Computed values

* LiYbPb (space group P-6m2): r²SCAN formation energy -0.59 eV/atom